DFT results

| crystal | space group | system | theory | defect's donor level by HSE06, below the conduction-band bottom [eV] | defect's acceptor level by HSE06, above the valence-band top [eV] | defect's deepest level by HSE06, from the nearer band edge [eV] |
|---|---|---|---|---|---|---|
| CaHf(BO3)2 | R-3 | Bi_Hf center | the study of a defect in HSE06 (with r2SCAN's lattice and size correction) | 4.74 | 2.27 | 2.27 |
| bixbyite scandium oxide | - | Mo_Sc center | the study of a defect in HSE06 (with r2SCAN's lattice and size correction) | 2.51 | 5.50 | 2.54 |